Crystal; Space group; Method; Result
rhombohedral V4WC4N; R-3m, No. 166; GGA-PBEsol; cell volume V (hexagonal axes, Z = 3) 270.3 Å³
hexagonal Zr6PtSi2; P-62m, No. 189; rSCAN; "cell volume V 179.5 Å³; number of atoms in the cell 9; volume per atom 19.94 Å³"
rhombohedral WPBr; R3m, No. 160; PBE+D3(BJ); cell volume V (hexagonal axes, 9 atoms) 165.4 Å³
tetragonal Al4PAs2Sb; I-4, No. 82; GGA-PBEsol; "cell volume V (16 atoms) 379.4 Å³; volume per atom 23.71 Å³"
tetragonal Pt2MnAl; I4/mmm, No. 139; r2SCAN meta-GGA; "cell volume V 117.3 Å³; number of formula units Z 2"
tetragonal Pt8NiAu; P4/m, No. 83; EAM (force field); cell volume V (10 atoms) 147.5 Å³
La3Ru2Ge7; Cmmm; r2SCAN meta-GGA; "cell volume V 510.2 Å³; number of atoms in the cell 24; volume per atom 21.26 Å³"
rhombohedral LiCuMn2O6; R3, No. 146; r2SCAN meta-GGA; "cell volume V (hexagonal axes, Z = 3) 273.3 Å³; volume per atom 9.110 Å³"
trigonal InGa3Al2N6; P3m1, No. 156; PET-OMAD-S (machine-learned potential); "cell volume V 140.7 Å³; number of atoms in the cell 12"
rhombohedral Ba4ScWReO12; R3m, No. 160; r2SCAN meta-GGA; "cell volume V (hexagonal axes, Z = 3) 803.7 Å³; volume per atom 14.10 Å³"
monoclinic potassium hexabromotitanate(IV) (K2TiBr6); P21/c, No. 14; GGA-PBE; cell volume V (18 atoms) 624.6 Å³
Ba2HfSnO6; Fm-3m; HSE06 hybrid DFT; "cell volume V 570.0 Å³; number of atoms in the cell 40"
Ra3AlO5; I4/mcm; r2SCAN meta-GGA; cell volume V (36 atoms) 658.8 Å³
MgCd2GeO4; P3m1; GGA-PBE; "cell volume V 121.5 Å³; number of atoms in the cell 8; volume per atom 15.19 Å³"
In3GaAl3As7; R3m; GGA-PBEsol; "cell volume V (hexagonal axes) 1054 Å³; number of formula units Z 3"
hexagonal close-packed elemental ruthenium; -; SevenNet-0 (machine-learned potential); "cell volume V 27.90 Å³; number of atoms in the cell 2"